DFT results

At the r2SCAN+rVV10 level, Ba3BiP (space group Pnma) shows a hole mass (along a) of 1.4 m_e, a hole mass (along b) of 1.8 m_e and a hole mass (along c) of 1.8 m_e.
According to r2SCAN, TmZn3P3 (space group P63/mmc) has a hole mass (in the ab plane) of 0.36 m_e and a hole mass (along c) of 0.79 m_e.
According to r2SCAN, strontium metaborate (SrB2O4) (space group Pbcn, No. 60) has a hole mass (along b) of 1.6 m_e, a hole mass (along a) of 6.3 m_e and a hole mass (along c) of 11 m_e.
According to r2SCAN+U+rVV10, Rb3Cd2CrCl9 (space group C2/m) has a hole mass (at 12° from a) of 0.65 m_e, a hole mass (along b) of 3.2 m_e and a hole mass (at 12° from the normal to the ab plane) of 3.5 m_e.
According to r2SCAN, Sr2AgCuF8 (space group P-1) has a hole mass (at 6° from [1−10]) of 10 m_e and a hole mass (at 9° from the normal to the ab plane) of 21 m_e.
According to r2SCAN+U, Mn3In2Sb3O14 (space group C2/m, No. 12) has a hole mass (at 10° from c) of 1.5 m_e, a hole mass (along b) of 3.7 m_e and a hole mass (at 10° from the normal to the bc plane) of 6.8 m_e.
At the r2SCAN+U level, MgCrO3 (space group Pnma, No. 62) shows a hole mass (along b) of 2.5 m_e, a hole mass (along a) of 3.9 m_e and a hole mass (along c) of 3.9 m_e.
According to r2SCAN, Li2CrHf2S6 (space group C2/m, No. 12) has a hole mass (along b) of 1.4 m_e, a hole mass (at 14° from [10−1]) of 3.4 m_e and a hole mass (at 16° from [101]) of 4.3 m_e.
At the r2SCAN+rVV10 level, SrGdCuTeSe2 (space group Cmcm, No. 63) shows a hole mass (along a) of 0.25 m_e, a hole mass (along c) of 1.1 m_e and a hole mass (along b) of 11 m_e.
At the r2SCAN level, MgInGaO4 (space group R3m, No. 160) shows a hole mass (in the ab plane) of 4.1 m_e and a hole mass (along c) of 4.2 m_e.
According to r2SCAN+rVV10, C10H15LiO2S (space group P-1) has a hole mass (at 7° from b) of 24 m_e and a hole mass (at 22° from [111]) of 43 m_e.
According to r2SCAN+rVV10, C6H4N6 (space group P2_1/c, No. 14) has a hole mass (at 14° from a) of 2.7 m_e, a hole mass (at 14° from the normal to the ab plane) of 5.1 m_e and a hole mass (along b) of 12 m_e.